Computed values

Ti2Ta3Ru5 [R-3m, no. 166] by GGA-PBE -> mass density 12.29 g cm⁻³, energy relative to competing phases 9 meV/atom, E_coh 7.36 eV per atom, density of states at the Fermi energy 1.19 per eV per atom
In4AlGaN6 [Cm, no. 8] by GGA-PBE -> mass density 6.208 g cm⁻³, mean NN distance 2.052 Å, lattice parameter a 18.01 Å, cell length b 3.424 Å, c-axis lattice parameter 5.553 Å, conventional unit-cell parameter β 90.05 °
SeCl4 [Fd-3m, no. 227] by r2SCAN+rVV10 -> mass density 2.53 g cm⁻³, E_coh 1.92 eV per atom; vs measured: SeCl4 (C2/c): density 2.6 g/cm³ (298 K)
CaFe2O4 [I-4, no. 82] by r2SCAN+U -> mass density 3.36 g cm⁻³; vs measured: CaFe2O4 (Pnma): density 4.68 g/cm³
RbFe(CO3)2 [R-3] by r²SCAN -> mass density 3.33 g cm⁻³, E_coh 5.43 eV per atom
Y3CuO6 [C2/m] by r2SCAN+rVV10 -> mass density 5.22 g cm⁻³, energy relative to competing phases 57 meV/atom, E_coh 6.51 eV per atom
Heusler Ni2HfAl by r²SCAN -> mass density 9.72 g cm⁻³, E_coh 5.45 eV per atom, density of states at the Fermi energy 0.67 per eV per atom
Ga2InP3 [I-4m2, no. 119] by GGA-PBEsol -> mass density 4.416 g cm⁻³, mean NN distance 2.394 Å, lattice parameter a 3.937 Å, c-axis lattice parameter 16.84 Å, mean distance d_avg of the 4 nearest atoms from the In site 2.513 Å
PbMgGe2O6 [R-3] by r2SCAN+rVV10 -> mass density 6.36 g cm⁻³, energy relative to competing phases 13 meV/atom, E_coh 5.05 eV per atom
NaB3O5 [Cc], no spin by GGA-PBE -> mass density 2.35 g cm⁻³, E_coh 6.30 eV per atom; vs measured: (Na2O)0.25(B2O3)0.75 (alloy, amorphous): density 2.266 g/cm³ (annealed glass, batch composition, Archimedes in kerosene)
Sc2Hf3Ti7N12 [P-3m1] by r²SCAN -> mass density 7.57 g cm⁻³, energy relative to competing phases 36 meV/atom, E_coh 6.85 eV per atom, density of states at the Fermi energy 0.33 per eV per atom
RbV2Se2F [P4/mmm, no. 123] by r²SCAN -> mass density 4.60 g cm⁻³, energy relative to competing phases 23 meV/atom, E_coh 4.31 eV per atom
ScTiRe [I4mm] by r²SCAN -> mass density 8.49 g cm⁻³, energy relative to competing phases 127 meV/atom, E_coh 5.61 eV per atom, density of states at the Fermi energy 0.52 per eV per atom
walstromite (BaCa2Si3O9) by r²SCAN -> mass density 3.71 g cm⁻³, energy relative to competing phases -8 meV/atom, E_coh 6.33 eV per atom; vs measured: density 3.67 g/cm³ (walstromite)
NiHfS2 [Pnma, no. 62] by r²SCAN -> mass density 7.45 g cm⁻³, energy relative to competing phases 43 meV/atom, E_coh 5.54 eV per atom
Ba3YSb2O9 [Immm, no. 71] by r²SCAN -> mass density 6.52 g cm⁻³, E_coh 5.43 eV per atom